| formula | space group | case | method | remark | result |
|---|---|---|---|---|---|
| monoclinic C6H10Te6 | C2 | under 6 GPa pressure | DFT (LDA) | - | average DOS within approximately ±0.4 eV of the Fermi level 0.165 states/eV per atom |
| Ti2TaCu | P4/mmm | - | DFT (r2SCAN) | - | Ta quadrupolar coupling constant CQ (absolute value) 719 MHz; Ta NQR frequency ν_NQR (highest line) 154 MHz; copper electric field gradient (Vzz) -3.01 ×10²¹ V/m²; electric field gradient asymmetry η at the copper nucleus 0.00; Cu quadrupolar coupling constant CQ (absolute value) 16.0 MHz; Cu NQR frequency ν_NQR (highest line) 8.02 MHz |
| hexagonal MoTe2(0001) on a zinc-blende BN(110) substrate | - | - | r2SCAN+rVV10 | - | interface separation energy 0.314 J m-2; minimum distance across the interface d_min 3.54 Å; interface dipole potential step ΔV 0.0274 eV |
| orthorhombic Y4PtAu3 | Pmm2 | - | DFT (r2SCAN) | - | Re(ε) at 633 nm -7.8; imaginary relative permittivity (2nk) at 633 nm 12 |
| tetragonal PdPt4Ag4 | I4/mmm | - | DFT (r2SCAN) | - | imaginary dielectric function ε2 (interband only) at 0.5 eV 73; imaginary dielectric function ε2 (interband only) at 0.75 eV 41; imaginary dielectric function ε2 (interband only) at 1 eV 33; imaginary dielectric function ε2 (interband only) at 1.25 eV 29; imaginary dielectric function ε2 (interband only) at 1.5 eV 25; imaginary dielectric function ε2 (interband only) at 2 eV 18 |
| double perovskite NaNd2IrO6 | - | - | hybrid DFT (HSE06) | 4f levels left out | calculated electronic band gap 1.6 eV |
| orthorhombic ordered ZnBr0.5Cl1.5 | Pmm2 | - | hybrid DFT (HSE06) | - | calculated electronic band gap 4.4 eV |
| perovskite YGaO3 | Pnma | N on O's site, site 8d at 0.2 0.55 0.7, in the growth that favours it most | r2SCAN with HSE06 band edges | - | defect formation energy ΔHD,q (q = +3, EF = EV) -1.72 eV; defect formation energy ΔHD,q (q = 0, EF = EV) 2.77 eV; defect formation energy ΔHD,q (q = -1, EF = EV) 5.16 eV |
| monoclinic NiSbAs | P21/c | - | PET-OMAD-S (machine-learned potential) | without LO-TO splitting | highest Γ-point phonon frequency 270 cm⁻¹ |
| tetragonal U2Pt2Sn | P42/mnm | - | DFT (r2SCAN) | - | D(EF) with spin-orbit interaction 0.93 per eV per atom |
| Ti2Sn3O10 | Cmm2 | - | DFT (r2SCAN) | - | formation energy -2.4 eV/atom |
| hexagonal Y3Mg3Pt2Ga | P-62m | - | DFT (r2SCAN) | - | Fermi-level density of states 0.73 per eV per atom |